First-principles data

At the r2SCAN level, BaSrCu2Ge4 in C2/m (2 + 2 superlattice) shows an average distance from Ba to its 15 nearest neighbors of 3.426 angstrom and an average distance from Sr to its 15 nearest neighbors of 3.397 angstrom.